First-principles data

With r2SCAN, we obtain for Ta4RhIr3 (space group Pmmm) a mean Bader basin volume (Ta) of 13.0 Å³, a mean Bader basin volume (Rh) of 16.8 Å³ and a mean Bader basin volume (Ir) of 19.1 Å³.

Calculations on TlScIn₂Cl₆ (space group R3̄, No. 148) with r2SCAN+rVV10 yield a mean Bader basin volume (Tl) of 31.8 Å³, a mean Bader basin volume (Sc) of 9.5 Å³, a mean Bader basin volume (In) of 33.1 Å³ and a mean Bader basin volume (Cl) of 30.6 Å³.

Calculations on Ru₂AlSi (space group P4/mmm, No. 123) with r2SCAN yield a mean Bader basin volume (Ru) of 17.9 Å³, a mean Bader basin volume (Al) of 4.3 Å³ and a mean Bader basin volume (Si) of 10.5 Å³.

Calculations on CoPtTe₄ (space group P2/m, No. 10) with r2SCAN+rVV10 yield a mean Bader basin volume (Co) of 12.3 Å³, a mean Bader basin volume (Pt) of 20.9 Å³ and a mean Bader basin volume (Te) of 27.3 Å³.

With r2SCAN+rVV10, we obtain for CsGeClF2 (space group P21/m) a mean Bader basin volume (Cs) of 36.7 Å³, a mean Bader basin volume (Ge) of 19.5 Å³, a mean Bader basin volume (Cl) of 31.3 Å³ and a mean Bader basin volume (F) of 17.4 Å³.

Calculations on MnHfO₄ (space group P2/c, No. 13) with r2SCAN+U yield a mean Bader basin volume (Mn) of 6.7 Å³, a mean Bader basin volume (Hf) of 9.8 Å³ and a mean Bader basin volume (O) of 11.3 Å³.

With r2SCAN, we obtain for NaPdNp₂Se₄ (space group Cmcm, No. 63) a mean Bader basin volume (Na) of 10.7 Å³, a mean Bader basin volume (Pd) of 21.0 Å³, a mean Bader basin volume (Np) of 21.2 Å³ and a mean Bader basin volume (Se) of 32.8 Å³.

Calculations on Co₅RhAl₆ (space group Cmmm, No. 65) with r2SCAN yield a mean Bader basin volume (Co) of 17.6 Å³, a mean Bader basin volume (Rh) of 22.8 Å³ and a mean Bader basin volume (Al) of 5.1 Å³.

With r2SCAN, we obtain for Tutton salt Rb₂Mg(SeO₄)₂·6H₂O a mean Bader basin volume (Rb) of 27.6 Å³, a mean Bader basin volume (Mg) of 4.6 Å³, a mean Bader basin volume (H) of 1.7 Å³, a mean Bader basin volume (Se) of 8.7 Å³ and a mean Bader basin volume (O) of 18.4 Å³.

With r2SCAN+rVV10, we obtain for Cs₄KH₃F₂ (space group Immm, No. 71) a mean Bader basin volume (Cs) of 38.0 Å³, a mean Bader basin volume (K) of 22.3 Å³, a mean Bader basin volume (H) of 17.9 Å³ and a mean Bader basin volume (F) of 19.0 Å³.

With r2SCAN, we obtain for TiTa₃In₂C₂ (space group P3m1, No. 156) a mean Bader basin volume (Ti) of 10.1 Å³, a mean Bader basin volume (Ta) of 14.6 Å³, a mean Bader basin volume (In) of 22.6 Å³ and a mean Bader basin volume (C) of 11.7 Å³.

Calculations on LaZn9Ga3 (space group C2/m) with r2SCAN yield a mean Bader basin volume (La) of 22.3 Å³, a mean Bader basin volume (Zn) of 15.5 Å³ and a mean Bader basin volume (Ga) of 17.4 Å³.

Calculations on YPt4Zn2Al (space group R-3m) with r2SCAN yield a mean Bader basin volume (Y) of 14.3 Å³, a mean Bader basin volume (Pt) of 22.4 Å³, a mean Bader basin volume (Zn) of 11.7 Å³ and a mean Bader basin volume (Al) of 4.6 Å³.

With r2SCAN, we obtain for Mg₂PtCu (space group Pmmm, No. 47) a mean Bader basin volume (Mg) of 5.5 Å³, a mean Bader basin volume (Pt) of 27.8 Å³ and a mean Bader basin volume (Cu) of 22.8 Å³.

Calculations on Y₃BSe₆ (space group Cmc2₁, No. 36) with r2SCAN+rVV10 yield a mean Bader basin volume (Y) of 15.4 Å³, a mean Bader basin volume (B) of 7.2 Å³ and a mean Bader basin volume (Se) of 31.7 Å³.

Calculations on MgSc2V2O8 (space group C2) with r2SCAN+U yield a mean Bader basin volume (Mg) of 5.5 Å³, a mean Bader basin volume (Sc) of 8.8 Å³, a mean Bader basin volume (V) of 7.0 Å³ and a mean Bader basin volume (O) of 15.8 Å³.

Calculations on U₄C₂N (space group R3̄m, No. 166) with r2SCAN yield a mean Bader basin volume (U) of 17.9 Å³, a mean Bader basin volume (C) of 13.0 Å³ and a mean Bader basin volume (N) of 12.0 Å³.

With r2SCAN+U, we obtain for SrCr₂(P₂O₇)₂ (space group P1̄, No. 2) a mean Bader basin volume (Sr) of 18.1 Å³, a mean Bader basin volume (Cr) of 7.6 Å³, a mean Bader basin volume (P) of 2.8 Å³ and a mean Bader basin volume (O) of 14.7 Å³.

With r2SCAN, we obtain for Ba₃(BO₃)P (space group P6₃/mmc, No. 194) a mean Bader basin volume (Ba) of 27.0 Å³, a mean Bader basin volume (B) of 1.9 Å³, a mean Bader basin volume (P) of 47.6 Å³ and a mean Bader basin volume (O) of 16.3 Å³.

Calculations on NbV4Mo3 (space group Pmmm) with r2SCAN yield a mean Bader basin volume (Nb) of 16.8 Å³, a mean Bader basin volume (V) of 11.3 Å³ and a mean Bader basin volume (Mo) of 18.3 Å³.

With r2SCAN+U, we obtain for Eu₂MgNpO₆ (space group C2/m, No. 12) a mean Bader basin volume (Eu) of 16.9 Å³, a mean Bader basin volume (Mg) of 4.7 Å³, a mean Bader basin volume (Np) of 14.6 Å³ and a mean Bader basin volume (O) of 13.8 Å³.

Calculations on MgIn3 (space group Pm-3m) with r2SCAN yield a mean Bader basin volume (Mg) of 8.5 Å³ and a mean Bader basin volume (In) of 29.6 Å³.

With r2SCAN+U+rVV10, we obtain for Rb₃V₂Br₉ (space group P6₃/mmc, No. 194) a mean Bader basin volume (Rb) of 28.7 Å³, a mean Bader basin volume (V) of 10.2 Å³ and a mean Bader basin volume (Br) of 36.1 Å³.

With r2SCAN+U+rVV10, we obtain for Rb₂WI₂Br₄ (space group I4/mmm, No. 139) a mean Bader basin volume (Rb) of 29.5 Å³, a mean Bader basin volume (W) of 15.0 Å³, a mean Bader basin volume (I) of 45.9 Å³ and a mean Bader basin volume (Br) of 37.5 Å³.